vdW-DF3-opt1 gives ReSSe (space group F-43m) a unit cell volume (48 atoms) of 895.5 Å³ and a volume per atom of 18.66 Å³.
PET-OMat-S (machine-learned potential) predicts that Nb2TiVSe8 (space group C2/m) has a unit cell volume (Z = 2) of 520.1 Å³.
r²SCAN predicts that Tl2Ba3O6 (space group I4/mmm) has a conventional cell volume (Z = 2) of 405.7 Å³.
r²SCAN predicts that BaAg3Ga2 (space group C2/m) has a volume of the conventional unit cell (24 atoms) of 545.3 Å³.
r²SCAN gives K4Cu2Fe4O9 (space group C2) a conventional cell volume (38 atoms) of 639.5 Å³.
PBEsol gives Ca6Se3O2 (space group C2/m) a volume of the unit cell (22 atoms) of 485.4 Å³.
r²SCAN predicts that Sc2FeAl8 (space group P4/mmm) has a unit cell volume of 181.8 Å³ and a number of formula units Z of 1.
PBE+U gives double perovskite Y2MnNiO6 a unit cell volume of 223.0 Å³, a number of formula units Z of 2 and a volume per atom of 11.15 Å³.
rev-vdW-DF2 predicts that AlBNAs (space group P3m1) has a cell volume (12 atoms) of 167.6 Å³.
r²SCAN predicts that Sn2CSi5 (space group Cmm2) has a cell volume (16 atoms) of 327.0 Å³.
MACE-MPA-0 (machine-learned potential) predicts that Ta12FeOs3 (space group I4/mmm) has a volume of the conventional unit cell of 544.7 Å³ and a number of formula units Z of 2.
PET-OMat-S (machine-learned potential) gives NpP (space group P6_3/mmc) (remark: doubtful: it relaxed to a cell whose proportions differ from the given one's by over 8%) a unit cell volume (4 atoms) of 90.92 Å³ and a volume per atom of 22.73 Å³.